DFT results

Compound	Symmetry	Theory	Remark	Result
tetragonal PtPd2Al	I4/mcm	EAM (force field)	doubtful	conventional cell volume 238.3 Å³; number of atoms in the cell 16
Lu4Nb3O12(AsO4)	P-4	r2SCAN+rVV10	-	conventional cell volume (24 atoms) 278.9 Å³; volume per atom 11.62 Å³
monoclinic NaYO2	C2/m	r²SCAN	-	conventional cell volume (24 atoms) 325.4 Å³; volume per atom 13.56 Å³
monoclinic Ni2CoMoO6	Cc	r2SCAN+U	-	conventional cell volume 441.2 Å³; number of atoms in the cell 40; volume per atom 11.03 Å³
cubic Ca2AuBi	Fm-3m	GGA-PBE	-	conventional cell volume (16 atoms) 442.4 Å³
rutile VO2	P42/mnm	PET-OMAD-S (machine-learned potential)	-	conventional cell volume 56.99 Å³; number of atoms in the cell 6
Ti8C4N3	C2/m	r²SCAN	-	conventional cell volume 313.5 Å³; number of formula units Z 2
tetragonal TaCo2B4	P4_2/nmc	r²SCAN	-	conventional cell volume (14 atoms) 117.0 Å³
orthorhombic InGaAl2P4	Amm2	GFN1-xTB (tight binding)	-	conventional cell volume 363.9 Å³; number of formula units Z 2
orthorhombic Th2S3	Pnma	r2SCAN+rVV10	-	conventional cell volume 464.0 Å³; number of formula units Z 4; volume per atom 23.20 Å³
trigonal Mo2SSeTe2	P3m1	rVV10	-	conventional cell volume (12 atoms) 276.1 Å³
monoclinic Cd4SeTe3	Cm	PET-OMat-S (machine-learned potential)	-	conventional cell volume 555.1 Å³; number of formula units Z 2; volume per atom 34.70 Å³